crystal; symmetry; case; method; remark; result
K2HfMo2O9; P42/m; -; r²SCAN+U+rVV10; -; "G-modulus 6 GPa; modulus of elasticity in tension 16 GPa"
cubic BN(100) with a triclinic HfZrO4(001) [baddeleyite (001)] overlayer; -; -; r²SCAN+rVV10 with HSE06 band edges; -; "band offset VBM(HfZrO4) − VBM(BN) -1.55 eV; band offset CBM(HfZrO4) − CBM(BN) -1.97 eV"
Mg4Pd2InAl; P-6m2; -; DFT (r2SCAN); -; "unscreened plasma frequency 6.04 eV; root-mean-square Fermi velocity 9.12 ×10⁵ m/s; figure of merit ρ0λ 13.1 ×10⁻¹⁶ Ω m²; lowest plasma frequency ωp 4.35 eV; plasma frequency along the direction where it is highest 6.73 eV; ρλ product along the best axis 11.1 ×10⁻¹⁶ Ω m²"
BaAgF4; C2/c; -; DFT (r2SCAN); -; bulk modulus 31 GPa
Cu24Al7As; Pm-3m; -; DFT (r2SCAN); -; "mass per unit volume 7.64 g/cm³; energy above the convex hull of competing phases 39 meV/atom; cohesive energy Ec 3.95 eV per atom; density of states at the Fermi energy 0.25 per eV per atom"
Ta2WRu; Fm-3m; -; DFT (r2SCAN); -; "νH 0.294; longitudinal sound speed in the polycrystalline material 5.154 km s⁻¹; transverse acoustic velocity vT in polycrystalline form 2.786 km s⁻¹; Debye temperature derived from elastic moduli 365.3 K"
CsAl(PO4)F; P2_13; -; HSEsol; -; "calculated Eg^dir 6.73 eV; mass per unit volume 3.08 g/cm³"
Mg5Zn3O8; Pm; neutral v_O center (site 6 of 8), periodic cell with 32 atoms; hybrid DFT (HSE06); -; "calculated widest gap in the density of states around EF 2.927 eV; calculated E_gap (HOMO-LUMO) 2.927 eV"
Fr2NaAcF6; Fm-3m; -; r²SCAN shifted to the HSE06 gap + SOC; -; "photon energy at which the direct absorption coefficient reaches 10 μm⁻¹ 8.81 eV; direct optical absorption coefficient α at λ = 589 nm 0.00 per μm; maximum theoretical PV efficiency for a 0.5-micrometer-thick absorber (direct absorption only) 0.0 %"
Cu3Au-type HfRh3; -; -; DFT (r2SCAN); -; "√⟨u²⟩ per Cartesian component for Hf at 0 K 0.030 angstrom; √⟨u²⟩ per Cartesian component for Rh at 0 K 0.033 angstrom"
Cu2Al3; P-3m1; Zr substituting for Cu, 1 in 18; r²SCAN+rVV10; -; electronic density of states near the Fermi level (within about 0.4 eV) 0.288 states/eV per atom
TiTaO4; Cmmm; (100) slab, O termination above TiTaO2; DFT (r2SCAN); -; on-site magnetic moment μ of the outermost Ti atoms 0.19 μ_B
Co3CuAl2; P4mm; +3% (001) biaxial strain; DFT (r2SCAN); -; lowest optical-branch frequency at the BZ center (negative for an imaginary mode) 136.9 cm-1
TiBi2AlO6; R3; -; BEEF-vdW; -; ΔHf -2.08 eV per atom
BaPt2In; R-3m; -; DFT (r2SCAN); -; "⟨q_Bader⟩(Ba) 1.34 e; ⟨q_Bader⟩(Pt) -0.98 e; ⟨q_Bader⟩(In) 0.62 e"
IrAgCu2Al4; Cmm2; keeping the IrCoCu2Al4 lattice; hybrid DFT (HSE06); -; electronic density of states near the Fermi level (within about 0.2 eV) 0.225 states/eV per atom
K2TaSCl5; I4mm; keeping the Rb2TaSCl5 lattice; DFT (r2SCAN); without LO-TO splitting; maximum zone-center phonon frequency (no LO-TO splitting) 473 cm-1
TlAg2SrF8; P2/m; -; DFT (r2SCAN); -; "Curie temp. 30 K; magnetic transition temperature from mean-field theory (MFT) 96 K; θCW 96 K; spin-wave bandwidth 198 meV"
TaSe2; C2/m; -; r²SCAN+rVV10; -; "mean Ta Bader volume 13.6 Å³; mean Se Bader volume 26.5 Å³"
La3SbO4Cl4; Pmm2; -; DFT (r2SCAN); -; "ω_max 561 cm-1; frequency of the highest longitudinal optical (LO) mode at the Γ point 561 cm-1; average phonon frequency ⟨ω⟩ 224 cm-1; Debye temperature θD from the average phonon frequency 430 K; maximum phonon gap 19 cm-1; ZPE 41.7 meV/atom"
Fe4Pd3Pt2; C2/m; -; r²SCAN + SOC; -; "magneto-crystalline anisotropy energy density K_MCA 3.43 MJ/m³; magneto-crystalline anisotropy energy E_MCA 0.67 meV per magnetic atom; μ₀H_K 6.4 T; magnetic hardness parameter 1.55; upper limit of the energy product 358 kJ/m³; spin contribution to the magnetization 1.34 T"
K3Ba2NpO6; C2/m; -; DFT (r2SCAN); -; "hole effective mass along a direction 2° from [10−1] 14 m0; hole effective mass along a direction 2° from [101] 28 m0"
CoCu3; I4/mmm; -; DFT (r2SCAN); -; "electronic density of states near the Fermi level (within about 0.4 eV) 0.428 states/eV per atom; DOS spin polarization near EF -33.75 %; largest local magnetic moment (spin contribution) 1.864 μ_B"
TaMo2B4; Immm; -; DFT (r2SCAN); -; "ε2^inter(3 eV) 12; ε2^inter(5 eV) 13"
Ho3TaO7; C222_1; -; DFT (r2SCAN); -; "largest linear electro-optic coefficient 0.72 pm/V; maximum n³r 6.14 pm/V; maximum electro-optic figure of merit n³r/ε (ε along the field) 0.28 pm/V"
LaAu3Al4; P4/mmm; -; DFT (r2SCAN); -; "ε2^inter(0.5 eV) 60; ε2^inter(0.75 eV) 32; ε2^inter(1 eV) 26; ε2^inter(1.25 eV) 24; ε2^inter(1.5 eV) 14; ε2^inter(2 eV) 9.1"
La3MnAlS7; P6_3; -; DFT (r2SCAN); -; "shortest Al–S distance 2.22 angstrom; shortest Mn–S distance 2.56 angstrom; shortest La–S distance 2.87 angstrom"
Ti8GaC4; I4/m; -; DFT (r2SCAN); metallic, and in good metals electrons carry most of the heat; "Pugh's ratio B/G 2.13; longitudinal elastic wave velocity (vl) 7.19 km s⁻¹; transverse wave speed cT 3.87 km s⁻¹; vm 4.32 km s⁻¹; Debye temperature 542 K; minimal lattice thermal conductivity (k_min) 1.5 W/m·K"
SrPdCd2; Cmcm; -; DFT (r2SCAN); -; "SC gap 0.040 meV; London penetration depth λL 51 nm; coherence length ξ 2200 nm; electronic heat capacity coefficient renormalised by electron-phonon coupling 7.7 mJ/(K² mol of formula units); D(EF) including both spins 0.57 per eV per atom; unscreened plasma energy ħω_pl 4.6 eV"
4H-carborundum; -; Nb_C center, 2a (0, 0, 0.19), allowed μi giving the lowest defect ΔHf; r²SCAN with HSE06 band edges; -; E_form (EF at midgap) 9.12 eV
BaB2Se4; Cccm; H_i center; hybrid DFT (HSE06); -; "transition level ε(0/+) measured from the VBM 1.20 eV; transition level ε(0/+) measured down from the CBM 1.34 eV; transition level ε(-/0) measured from the VBM 1.22 eV; transition level ε(-/0) measured down from the CBM 1.32 eV"
Ba2NiRuTe6; P21/c; -; DFT (r2SCAN); -; "largest local moment 1.05 μ_B; saturation magnetization 0.00 T"